DFT results

R-3c Al2O3(0001) on R-3m RbNdS2(10-14), fit 2 / r2SCAN+rVV10 / W_sep: 1.46 J m⁻² / closest atomic contact across the interface: 2.20 Å / interface dipole Δ: -0.354 eV
Rb2Se(110) on top of AlInAs2(112) [zincblende (110)] / r2SCAN+rVV10 / W_sep: 0.71 J m⁻² / closest atomic contact across the interface: 2.40 Å / interface dipole Δ: -2.51 eV
Os(0001) on top of Ge(111), lattice match 3 / r2SCAN+rVV10 (remark: this method failed a lab check: work of separation) / W_sep: 2.87 J m⁻²
TaN(10-10) (P-6m2) on top of VN(100) / r2SCAN+rVV10 / W_sep: 3.17 J m⁻² / closest atomic contact across the interface: 2.05 Å / V_CPD: 1.70 eV
Ni3P(100) on top of SrTiO3(100) / r2SCAN+rVV10 (remark: this method failed a lab check: work of separation) / W_sep: 1.53 J m⁻²
Bi3Se4(0001) on top of rhombohedral Al2O3(0001) / r2SCAN+rVV10 (remark: this method failed a lab check: work of separation) / W_sep: 0.481 J m⁻²
TiO2(112) (I4_1/amd) on top of SrTiN2(001) / r2SCAN+rVV10 / W_sep: 0.935 J m⁻² / closest atomic contact across the interface: 2.48 Å / interface dipole Δ: 2.42 eV
WS2(0001) on top of cubic GeTe(111) / r2SCAN+rVV10 / W_sep: 0.30 J m⁻² / closest atomic contact across the interface: 3.06 Å / interface dipole Δ: 0.00 eV
Si3Ge(112) [diamond structure (110)] on top of CuGaSe2(110) / r2SCAN+rVV10 / W_sep: 1.90 J m⁻² / minimum atom–atom separation across the interface: 2.25 Å / interface dipole Δ: 0.19 eV
Fm-3m Ac(111) on R-3m RbLuSe2(11-20), fit 2 / r2SCAN+rVV10 (remark: this method failed a lab check: work of separation) / W_sep: 0.874 J m⁻²
LaScO3(100) on top of orthorhombic perovskite BaTiO3(010) / r2SCAN+rVV10 / W_sep: 2.75 J m⁻² / closest atomic contact across the interface: 2.02 Å / interface dipole Δ: -0.04 eV
BL Nb2PdSe6 / r2SCAN+rVV10 (remark: this method failed a lab check: work of separation) / work of separation W_sep: 0.352 J m⁻²
BaHCl(001) on top of ZnTe(110), lattice match 2 / r2SCAN+rVV10 / W_sep: 0.169 J m⁻² / closest atomic contact across the interface: 3.21 Å / interface dipole Δ: -0.0538 eV
ZrSi2(010) on top of BaSnO3(100) / r2SCAN+rVV10 (remark: this method failed a lab check: work of separation) / W_sep: 2.68 J m⁻²
Ca(111) coating on W2C(101) (ζ-Fe2N type) / r2SCAN+rVV10 / W_sep: 2.55 J m⁻² / min(W_sep, 2γ_metal): 1.12 J m⁻² / contact angle θ: 0 deg / equilibrium interface separation deq: 1.98 Å
HgCdTe2(112) [zincblende (110)] on top of AgInTe2(110), lattice match 3 / r2SCAN+rVV10 / W_sep: 0.68 J m⁻² / minimum atom–atom separation across the interface: 2.76 Å / interface dipole Δ: -0.12 eV